First-principles data

At the r²SCAN level, Au3PtMgLi3 [R-3m] shows a net magnetic moment of 0.00 μB per formula unit.